First-principles data

[r2SCAN, at 300 K with vibrations] Fe6Ga in R-3m: equilibrium volume at 300 K (r2SCAN + phonons) = 12.08 Å3/atom